## Al₂MnSi in P6₃/mmc
DFT-r2SCAN results
E_above_hull: 58 meV/atom
crystal binding energy relative to isolated atoms: 3.96 eV/atom
density of states at the Fermi energy: 0.30 per eV per atom
band-structure Sommerfeld coefficient γ_band: 2.84 mJ/(mol K²)
mass per unit volume: 4.17 g/cm3

## Ba2PdCu3 in Fmmm
DFT-r2SCAN results
E_above_hull: 57 meV/atom
crystal binding energy relative to isolated atoms: 3.48 eV/atom
density of states at the Fermi energy: 0.39 per eV per atom
band-structure Sommerfeld coefficient γ_band: 5.52 mJ/(mol K²)
mass per unit volume: 6.39 g/cm3

## ZrTa2Nb in P4/mmm
DFT-r2SCAN results
E_above_hull: 98 meV/atom
crystal binding energy relative to isolated atoms: 6.92 eV/atom
density of states at the Fermi energy: 1.37 per eV per atom
band-structure Sommerfeld coefficient γ_band: 12.92 mJ/(mol K²)
mass per unit volume: 11.74 g/cm3
formation energy per atom including spin-orbit coupling: 0.090 eV/atom

## Ti4Ni2O in Fd-3m
DFT-r2SCAN results
vib. entropy (50 K): 7.0 J/(mol K)
vib. entropy (100 K): 39.2 J/(mol K)
vib. entropy (200 K): 112.7 J/(mol K)
vib. entropy (298 K): 170.8 J/(mol K)
vib. entropy (600 K): 284.2 J/(mol K)
vib. entropy (1000 K): 371.7 J/(mol K)

## Ag2NiO3 in P-3m1
r2SCAN+U results
E_above_hull: 127 meV/atom
density of states at the Fermi energy: 0.37 per eV per atom
band-structure Sommerfeld coefficient γ_band: 5.22 mJ/(mol K²)
mass per unit volume: 7.96 g/cm3

## AlRu₄Ti₃ in Pmmm
DFT-r2SCAN results
E_above_hull: 15 meV/atom
crystal binding energy relative to isolated atoms: 6.20 eV/atom
density of states at the Fermi energy: 0.29 per eV per atom
band-structure Sommerfeld coefficient γ_band: 5.52 mJ/(mol K²)
mass per unit volume: 8.45 g/cm3

## Au₄Pd₅Ti in C2/m
DFT-r2SCAN results
E_above_hull: 44 meV/atom
crystal binding energy relative to isolated atoms: 4.18 eV/atom
density of states at the Fermi energy: 0.42 per eV per atom
band-structure Sommerfeld coefficient γ_band: 9.9 mJ/(mol K²)
mass per unit volume: 14.32 g/cm3
formation energy per atom including spin-orbit coupling: -0.309 eV/atom

## BeZn₃O₄ in I4̄2m
r2SCAN, harmonic results
upper edge divided by lower edge of the lowest-frequency gap in the r2SCAN phonon spectrum (set to 1 without a gap): 1.46
phonon zero-point energy computed with the r2SCAN functional: 72.2 meV/atom
vibrational entropy S_vib at 298 K (r2SCAN): 144.0 J/(mol K)

## ZnMg₂Ca₈ in C2/m
DFT-r2SCAN results
E_above_hull: 42 meV/atom
crystal binding energy relative to isolated atoms: 2.00 eV/atom
density of states at the Fermi energy: 1.12 per eV per atom
band-structure Sommerfeld coefficient γ_band: 29.0 mJ/(mol K²)
mass per unit volume: 1.86 g/cm3

## Zn₃Mg₃Ca in P2₁/m
DFT-r2SCAN results
E_above_hull: 90 meV/atom
crystal binding energy relative to isolated atoms: 1.75 eV/atom
density of states at the Fermi energy: 0.40 per eV per atom
band-structure Sommerfeld coefficient γ_band: 6.58 mJ/(mol K²)
mass per unit volume: 3.42 g/cm3

## W3MoN4 in P-6m2
PBEsol+DMFT results
coefficient of the T-linear term in the electronic heat capacity: 10.160 mJ/(mol K²)

## Au₂BaSiTe₄ in I222
r2SCAN+rVV10 results
vib. entropy (50 K): 98.4 J/(mol K)
vib. entropy (100 K): 192.0 J/(mol K)
vib. entropy (200 K): 309.6 J/(mol K)
vib. entropy (298 K): 384.8 J/(mol K)
vib. entropy (600 K): 520.8 J/(mol K)
vib. entropy (1000 K): 622.4 J/(mol K)

## BiIrTh in F4̄3m
r2SCAN+rVV10 results
E_above_hull: 0.0 meV/atom
crystal binding energy relative to isolated atoms: 6.34 eV/atom
density of states at the Fermi energy: 0.008 per eV per atom
band-structure Sommerfeld coefficient γ_band: 0.054 mJ/(mol K²)
mass per unit volume: 13.37 g/cm3
formation energy per atom including spin-orbit coupling: -0.802 eV/atom

## YNi2GeAs in I4mm, on the lattice of YNi2GeP
PBEsol+DMFT results
coefficient of the T-linear term in the electronic heat capacity: 5.310 mJ/(mol K²)

## MnFe3O5 in Cmcm
harmonic phonons (r2SCAN+U, with PBEsol+U's Born charges) results
ratio of upper to lower edge of the lowest phonon band gap (r2SCAN+U, 1 if no gap): 1
zero-point energy (r2SCAN+U): 59.6 meV/atom
S_vib (298 K, r2SCAN+U): 178.2 J/(mol K)
phonon heat capacity at 298 K in the harmonic approximation (r2SCAN+U): 180.9 J/(mol K)

## SnMoTi in I4/mmm
DFT-r2SCAN results
E_above_hull: 97 meV/atom
crystal binding energy relative to isolated atoms: 4.68 eV/atom
density of states at the Fermi energy: 0.85 per eV per atom
band-structure Sommerfeld coefficient γ_band: 6.00 mJ/(mol K²)
mass per unit volume: 7.63 g/cm3
formation energy per atom including spin-orbit coupling: -0.153 eV/atom